Calculated properties

strontium tungstate (SrWO4) (space group #13) by HSE06+BSE => binding energy of the lowest direct exciton 1.408 eV, energy of the lowest bright exciton 3.677 eV, refractive index at 589 nm with excitons 2.099 [experiment: SrWO4 (I41/a): refractive index = 1.8618 (at 589 nm, in the basal plane)]
CuMg2(PO4)2 (space group P-1), (011) surface, ending in Mg over O by r2SCAN meta-GGA => surface energy 0.93 J/m²
RhZn3 (space group #139) by r2SCAN meta-GGA => electrons per atom (filled shells, Rh 4d) 8.9, band centre from the Fermi level (filled shells, Rh 4d) -2.58 eV, electrons per atom (filled shells, Zn 3d) 10, band centre from the Fermi level (filled shells, Zn 3d) -7.75 eV
indium antimonide (InSb) (space group #141) by vdW-DF-cx (remark: doubtful) => mean Fermi velocity 10.75 10⁵ m/s
film of cubic Ta (100) on tetragonal Ba2HfS4 (001) by r2SCAN+rVV10 => shortest distance across 2.45 Å, interface dipole 1.71 eV
SrSiV2O8 (space group #164) by r2SCAN meta-GGA (remark: doubtful: the cell's symmetry or starting geometry may have kept it from a lower structure) => lattice constant a 5.296 Å
strontium dialuminate (SrAl4O7) (space group #15) by r2SCAN meta-GGA => energy of formation -3.32 eV per atom
Ruddlesden–Popper La4Co3O10 (space group #14) by r2SCAN meta-GGA => nearest neighbours (Co–O) 1.92 Å, nearest neighbours (La–O) 2.38 Å
tetragonal ThOSe (001)/trigonal BaMg2Sb2 (0001) heterostructure by r2SCAN+rVV10 with HSE06 band edges => valence offset (film less substrate) -1.54 eV, conduction offset (film less substrate) -1.40 eV
K2Ni2CoO6 (space group C2/m) by r2SCAN+U => electron mass (along b) 2.5 m_e, electron mass (at 4° from a) 24 m_e, electron mass (at 4° from the normal to the ab plane) 44 m_e
CePdCl6 (space group #2) by r2SCAN+rVV10 => energy of formation -1.62 eV per atom
Mg2NiAg3 (space group R-3m), on the lattice of Mg2NiCu3 by revTPSS => density of states within about 0.2 eV of the Fermi level 0.358 states/eV per atom
NiCu2Zn (space group #123) by r2SCAN meta-GGA => unscreened plasma energy of free electrons 5.95 eV, least unscreened plasma energy over polarisations 4.48 eV, lowest plasmon 10.77 eV, plasmonic quality −ε1/ε2 at 633 nm 0.20, sunlight absorbed by an opaque piece 33 %, daylight through a 10 nm film 19 %
MgZrIrCo (space group #216) by r2SCAN meta-GGA => lowest optical phonon at the zone centre (negative if imaginary) 176.2 cm⁻¹
EuBiSb (space group #63) by r2SCAN+rVV10 => calculated band gap 0.00 eV
ScIr6Si4 (space group #187) by r2SCAN meta-GGA => interband ε2 (0.5 eV) 42, interband ε2 (0.75 eV) 34, interband ε2 (1 eV) 25, interband ε2 (1.25 eV) 18, interband ε2 (1.5 eV) 20, interband ε2 (2 eV) 23
Sr2Au3 (space group #63) by r2SCAN meta-GGA => energy of formation -0.80 eV per atom
cubic barium zirconate (space group #221) by DFT-LDA (remark: the highest polar mode's) => TO phonon at Γ 526 cm⁻¹
Sr6Se5S(131) slab (space group #12), outermost layer Sr6Se5S, subsurface Sr6Se5S by r2SCAN+rVV10 => surface energy 0.52 J/m²
TaCo2Al (space group #123) by AM05 => density of states within about 0.2 eV of the Fermi level 0.738 states/eV per atom, mean Fermi velocity 3.576 10⁵ m/s
YPdZnSi2 (space group #119) by r2SCAN meta-GGA => interband ε2 (0.5 eV) 0.82, interband ε2 (0.75 eV) 13, interband ε2 (1 eV) 43, interband ε2 (1.25 eV) 24, interband ε2 (1.5 eV) 19, interband ε2 (2 eV) 20
SrSF (space group #64) by r2SCAN meta-GGA => r2SCAN gap without the coupling 2.00 eV
SrPd3Zn2 (space group #191) by r2SCAN meta-GGA (remark: metallic, and in good metals electrons carry most of the heat) => bulk over shear modulus 2.14, longitudinal sound speed 4.55 km/s, transverse sound speed 2.44 km/s, mean sound speed 2.73 km/s, Debye temperature 308 K, minimum lattice thermal conductivity 0.76 W/(m K)
Sc4N2Se3 (space group C2/m), at 300 K by r2SCAN meta-GGA => lattice thermal conductivity (a) 4.5 W/(m K), lattice thermal conductivity (b) 6.6 W/(m K), lattice thermal conductivity (c) 4.8 W/(m K)
Zn2Ga2SnAs4Se (space group #119), temperature: 300, mass of: Sn, mass: 72.0 by Boltzmann equation in PET-MAD, on a structure that the potential relaxed and DFT didn't, with Sn's mass set to 72 => mean lattice thermal conductivity at 300 K by the Boltzmann equation in a learned potential, with one element's mass changed 13.88 W/(m K), lattice thermal conductivity in its best direction at 300 K by the Boltzmann equation in a learned potential, with one element's mass changed 15.92 W/(m K), lattice thermal conductivity in its worst direction at 300 K by the Boltzmann equation in a learned potential, with one element's mass changed 9.79 W/(m K), ratio of the best direction's lattice thermal conductivity to the worst's at 300 K by the Boltzmann equation in a learned potential, with one element's mass changed 1.63, mean lattice thermal conductivity with one isotope of each element at 300 K by the Boltzmann equation in a learned potential, with one element's mass changed 14.27 W/(m K), mean width of the phonons, as a share of their frequency, at 300 K by the Boltzmann equation in a learned potential, with one element's mass changed 0.82 %
epsilon-cobalt (space group #213) by r2SCAN meta-GGA => net moment 1.81 μB per atom [experiment: Co (P63/mmc): saturation moment per atom = 1.7 μB (bulk)]
VB2O4(100) slab (space group #15), outermost layer B, subsurface O, from the bulk band edges by HSE06 hybrid DFT => surface ionization energy 5.36 eV
Sc6NbTe2 (space group P-62m) by r2SCAN meta-GGA => states at the Fermi level per eV per atom of its element (Sc 3d) 1.05, states at the Fermi level per eV per atom of its element (Nb 4d) 0.50, states at the Fermi level per eV per atom of its element (Te 5s) 0.011, states at the Fermi level per eV per atom of its element (Te 5p) 0.054
C20H17F5N2O2 (space group P1) by HSE06 hybrid DFT => calculated band gap 5.32 eV
CrCoIr6 (space group P4/mmm) by r2SCAN+SOC => spin magnetisation 0.19 T
Na2SnGeCl6 (space group R3), -0.5% uniaxial strain along [1-100] by PBEsol0 => calculated smallest direct gap 5.354 eV
CaY5Ag6 (space group #65) by r2SCAN meta-GGA => mean Bader basin volume (Ca) 14.6 Å³, mean Bader basin volume (Y) 17.3 Å³, mean Bader basin volume (Ag) 31.0 Å³